First-principles data

Formula & Symmetry & System & Method & Remark & Result \\
\hline
Al2CTe & I-42d & holes in the valence band & r²SCAN + SOC & The undoped crystal's own electrons and holes change the coefficient by 10 μV/K or more up to 10¹⁸ per cm³ at 900 K, and the second set's often at heavier doping and lower temperature too. Those values hang on the gap, and on giving electrons and holes the same relaxation time. r2SCAN usually makes a gap too narrow. HSE06 gives these bands a gap of 1.26 eV & maximum power factor per unit relaxation time (PF/τ) at 300 K 20 ×10¹⁰ W/(m K² s); maximum power factor per unit relaxation time (PF/τ) at 600 K 51 ×10¹⁰ W/(m K² s); maximum power factor per unit relaxation time (PF/τ) at 900 K 77 ×10¹⁰ W/(m K² s) \\
Na2Pd(SeO4)2 & P-1 & holes in the valence band & HSE06 + SOC & The holes are so heavy that they may hop rather than move in bands, which the calculation assumes & maximum power factor per unit relaxation time (PF/τ) at 300 K 3.7 ×10¹⁰ W/(m K² s); maximum power factor per unit relaxation time (PF/τ) at 600 K 2.3 ×10¹⁰ W/(m K² s); maximum power factor per unit relaxation time (PF/τ) at 900 K 1.9 ×10¹⁰ W/(m K² s) \\
Sc6WO12 & R-3 & negative charge carriers (e⁻) & HSE06 + SOC & The electrons are so heavy that they may hop rather than move in bands, which the calculation assumes & maximum power factor per unit relaxation time (PF/τ) at 300 K 4.8 ×10¹⁰ W/(m K² s); maximum power factor per unit relaxation time (PF/τ) at 600 K 3.5 ×10¹⁰ W/(m K² s); maximum power factor per unit relaxation time (PF/τ) at 900 K 3.2 ×10¹⁰ W/(m K² s) \\
ordered Hf0.75Ti0.25O2 & P-1 & holes in the valence band & r²SCAN + SOC & - & maximum power factor per unit relaxation time (PF/τ) at 300 K 14 ×10¹⁰ W/(m K² s); maximum power factor per unit relaxation time (PF/τ) at 600 K 25 ×10¹⁰ W/(m K² s); maximum power factor per unit relaxation time (PF/τ) at 900 K 33 ×10¹⁰ W/(m K² s) \\
ZnBeSe2 & P-4m2 & electrons & HSE06 + SOC & - & maximum power factor per unit relaxation time (PF/τ) at 300 K 10 ×10¹⁰ W/(m K² s); maximum power factor per unit relaxation time (PF/τ) at 600 K 32 ×10¹⁰ W/(m K² s); maximum power factor per unit relaxation time (PF/τ) at 900 K 70 ×10¹⁰ W/(m K² s) \\
monoclinic Li2SnO3 & C2/c & electrons & HSE06 + SOC & - & maximum power factor per unit relaxation time (PF/τ) at 300 K 2.8 ×10¹⁰ W/(m K² s); maximum power factor per unit relaxation time (PF/τ) at 600 K 7.7 ×10¹⁰ W/(m K² s); maximum power factor per unit relaxation time (PF/τ) at 900 K 14 ×10¹⁰ W/(m K² s) \\
Mg2HfTiN4 & P2/m & holes in the valence band & HSE06 + SOC & - & maximum power factor per unit relaxation time (PF/τ) at 300 K 13 ×10¹⁰ W/(m K² s); maximum power factor per unit relaxation time (PF/τ) at 600 K 42 ×10¹⁰ W/(m K² s); maximum power factor per unit relaxation time (PF/τ) at 900 K 73 ×10¹⁰ W/(m K² s) \\
Pd3S & Cmcm & negative charge carriers (e⁻) & HSE06 + SOC & - & maximum power factor per unit relaxation time (PF/τ) at 300 K 2.5 ×10¹⁰ W/(m K² s); maximum power factor per unit relaxation time (PF/τ) at 600 K 4.3 ×10¹⁰ W/(m K² s); maximum power factor per unit relaxation time (PF/τ) at 900 K 4.0 ×10¹⁰ W/(m K² s) \\
Ba3Zr2TiO9 & P-3m1 & holes in the valence band & r²SCAN + SOC & - & maximum power factor per unit relaxation time (PF/τ) at 300 K 34 ×10¹⁰ W/(m K² s); maximum power factor per unit relaxation time (PF/τ) at 600 K 58 ×10¹⁰ W/(m K² s); maximum power factor per unit relaxation time (PF/τ) at 900 K 72 ×10¹⁰ W/(m K² s) \\
trechmannite (AgAsS2) & - & negative charge carriers (e⁻) & HSE06 + SOC & - & maximum power factor per unit relaxation time (PF/τ) at 300 K 17 ×10¹⁰ W/(m K² s); maximum power factor per unit relaxation time (PF/τ) at 600 K 22 ×10¹⁰ W/(m K² s); maximum power factor per unit relaxation time (PF/τ) at 900 K 21 ×10¹⁰ W/(m K² s) \\
zinc metaarsenite & P2_1/c & holes in the valence band & r²SCAN + SOC & - & maximum power factor per unit relaxation time (PF/τ) at 300 K 12 ×10¹⁰ W/(m K² s); maximum power factor per unit relaxation time (PF/τ) at 600 K 20 ×10¹⁰ W/(m K² s); maximum power factor per unit relaxation time (PF/τ) at 900 K 26 ×10¹⁰ W/(m K² s) \\
Li3B7O12 & P-1 & negative charge carriers (e⁻) & r²SCAN + SOC & - & maximum power factor per unit relaxation time (PF/τ) at 300 K 3.6 ×10¹⁰ W/(m K² s); maximum power factor per unit relaxation time (PF/τ) at 600 K 9.6 ×10¹⁰ W/(m K² s); maximum power factor per unit relaxation time (PF/τ) at 900 K 16 ×10¹⁰ W/(m K² s) \\
BaZnTe2O7 & Ama2 & holes & r²SCAN + SOC & - & maximum power factor per unit relaxation time (PF/τ) at 300 K 14 ×10¹⁰ W/(m K² s); maximum power factor per unit relaxation time (PF/τ) at 600 K 26 ×10¹⁰ W/(m K² s); maximum power factor per unit relaxation time (PF/τ) at 900 K 32 ×10¹⁰ W/(m K² s) \\
antimony tetroxide & Pnna & holes in the valence band & HSE06 + SOC & - & maximum power factor per unit relaxation time (PF/τ) at 300 K 9.8 ×10¹⁰ W/(m K² s); maximum power factor per unit relaxation time (PF/τ) at 600 K 17 ×10¹⁰ W/(m K² s); maximum power factor per unit relaxation time (PF/τ) at 900 K 20 ×10¹⁰ W/(m K² s) \\
Ba5Sb3F & I4/mcm & holes in the valence band & HSE06 + SOC & - & maximum power factor per unit relaxation time (PF/τ) at 300 K 3.2 ×10¹⁰ W/(m K² s); maximum power factor per unit relaxation time (PF/τ) at 600 K 9.1 ×10¹⁰ W/(m K² s); maximum power factor per unit relaxation time (PF/τ) at 900 K 14 ×10¹⁰ W/(m K² s) \\
LiGaMo2O8 & P-1 & negative charge carriers (e⁻) & HSE06 + SOC & The electrons are so heavy that they may hop rather than move in bands, which the calculation assumes & maximum power factor per unit relaxation time (PF/τ) at 300 K 8.2 ×10¹⁰ W/(m K² s); maximum power factor per unit relaxation time (PF/τ) at 600 K 9.9 ×10¹⁰ W/(m K² s); maximum power factor per unit relaxation time (PF/τ) at 900 K 10 ×10¹⁰ W/(m K² s) \\
CaMg2N2 & P-3m1 & holes & HSE06 + SOC & - & peak τ-scaled power factor σS²/τ at 300 K under the constraint abs(S) ≥ 100 μV K⁻¹ 19 ×10¹⁰ W/(m K² s) \\
NaLi3(NH2)4 & I-4 & electrons & r²SCAN + SOC & - & maximum power factor per unit relaxation time (PF/τ) at 300 K 3.1 ×10¹⁰ W/(m K² s); maximum power factor per unit relaxation time (PF/τ) at 600 K 8.5 ×10¹⁰ W/(m K² s); maximum power factor per unit relaxation time (PF/τ) at 900 K 15 ×10¹⁰ W/(m K² s) \\
ordered CdSe0.25S0.75 & R3m & holes in the valence band & r²SCAN + SOC & - & maximum power factor per unit relaxation time (PF/τ) at 300 K 3.3 ×10¹⁰ W/(m K² s); maximum power factor per unit relaxation time (PF/τ) at 600 K 9.9 ×10¹⁰ W/(m K² s); maximum power factor per unit relaxation time (PF/τ) at 900 K 20 ×10¹⁰ W/(m K² s) \\
CaAl2Ge2 & P-3m1 & negative charge carriers (e⁻) & r²SCAN + SOC & The undoped crystal's own electrons and holes change the coefficient by 10 μV/K or more up to 10²⁰ per cm³ at 300 K, up to 10²⁰ at 600 K and up to 10²⁰ at 900 K, and the second set's often at heavier doping and lower temperature too. Those values hang on the overlap, and on giving electrons and holes the same relaxation time. r2SCAN can close a real gap. HSE06 gives these bands no gap & peak τ-scaled power factor σS²/τ at 900 K under the constraint abs(S) ≥ 100 μV K⁻¹ 61 ×10¹⁰ W/(m K² s) \\
LiB6C & Amm2 & holes in the valence band & r²SCAN + SOC & - & maximum power factor per unit relaxation time (PF/τ) at 300 K 13 ×10¹⁰ W/(m K² s); maximum power factor per unit relaxation time (PF/τ) at 600 K 45 ×10¹⁰ W/(m K² s); maximum power factor per unit relaxation time (PF/τ) at 900 K 83 ×10¹⁰ W/(m K² s) \\
lead zirconate & Pbam & negative charge carriers (e⁻) & r²SCAN + SOC & - & peak τ-scaled power factor σS²/τ at 300 K under the constraint abs(S) ≥ 100 μV K⁻¹ 2.9 ×10¹⁰ W/(m K² s); peak τ-scaled power factor σS²/τ at 600 K under the constraint abs(S) ≥ 100 μV K⁻¹ 13 ×10¹⁰ W/(m K² s) \\
calcium ferrite-type magnesium aluminate & Pnma & negative charge carriers (e⁻) & HSE06 + SOC & - & maximum power factor per unit relaxation time (PF/τ) at 600 K 7.1 ×10¹⁰ W/(m K² s); maximum power factor per unit relaxation time (PF/τ) at 900 K 13 ×10¹⁰ W/(m K² s) \\
lithium cyanamide & I4/mmm & negative charge carriers (e⁻) & HSE06 + SOC & - & maximum power factor per unit relaxation time (PF/τ) at 300 K 4.8 ×10¹⁰ W/(m K² s); maximum power factor per unit relaxation time (PF/τ) at 600 K 16 ×10¹⁰ W/(m K² s); maximum power factor per unit relaxation time (PF/τ) at 900 K 30 ×10¹⁰ W/(m K² s) \\